At the r²SCAN level, SrLaGe₃ (Cmcm, orthorhombic) shows a permittivity at 633 nm (ε1) of -2.4 and a permittivity at 633 nm (ε2) of 11.

According to r²SCAN, Ag3ScSb3Se8 (R-3m) has a permittivity at 633 nm (ε1) of 17 and a permittivity at 633 nm (ε2) of 16.